Computed values

## PbAl2(SeO3)4 in P1
r²SCAN shifted to the HSE06 gap results
refractive index n (λ → ∞): 1.91
electronic dielectric constant: 3.64
n(589 nm): 1.94
optical birefringence (λ → ∞): 0.119
birefringence (λ = 589 nm): 0.129
V_d: 36

## BeCdSe2 in I-42d, no. 122
r²SCAN shifted to the HSE06 gap results
refractive index n (λ → ∞): 2.45
electronic dielectric constant: 5.99
n(589 nm): 2.59
optical birefringence (λ → ∞): 0.083
birefringence (λ = 589 nm): 0.099
V_d: 12

## Rb2BiF6 in P21/c
r²SCAN shifted to the HSE06 gap results
refractive index n (λ → ∞): 1.52
electronic dielectric constant: 2.30
n(589 nm): 1.54
optical birefringence (λ → ∞): 0.014

## CrK2O12Te3 in C2/m, no. 12
r²SCAN shifted to the HSE06 gap results
refractive index n (λ → ∞): 1.91
electronic dielectric constant: 3.67
n(589 nm): 2.00
optical birefringence (λ → ∞): 0.158
birefringence (λ = 589 nm): 0.248
absorption threshold for vertical transitions at α = 1 μm⁻¹: 2.53 eV

## V(C4O4)F·2H2O in P21/c, no. 14
r²SCAN+U+rVV10 shifted to the HSE06 gap results
refractive index n (λ → ∞): 1.79
electronic dielectric constant: 3.22
n(589 nm): 1.85
optical birefringence (λ → ∞): 0.432
birefringence (λ = 589 nm): 0.500
V_d: 18

## Cs3F9Pb2Sr in P-3m1, no. 164
r²SCAN shifted to the HSE06 gap results
refractive index n (λ → ∞): 1.61
electronic dielectric constant: 2.59
n(589 nm): 1.63
optical birefringence (λ → ∞): 0.000
birefringence (λ = 589 nm): 0.000
V_d: 38

## CrF3 in Pm-3m
r²SCAN+U shifted to the HSE06 gap results
refractive index n (λ → ∞): 1.51
electronic dielectric constant: 2.28
n(589 nm): 1.52
V_d: 52
absorption threshold for vertical transitions at α = 1 μm⁻¹: 5.56 eV
calculated onset–gap separation (E_onset − E_gap): 0.53 eV
lab value: CrF3 (R-3c): refractive index 1.582 (at 589 nm, along c)

## BiMg2Rb2Sb in P4mm, no. 99
r²SCAN shifted to the HSE06 gap with spin–orbit coupling results
refractive index n (λ → ∞): 2.84
electronic dielectric constant: 8.05
n(589 nm): 3.52
optical birefringence (λ → ∞): 0.135
birefringence (λ = 589 nm): 0.229
absorption threshold for vertical transitions at α = 1 μm⁻¹: 1.30 eV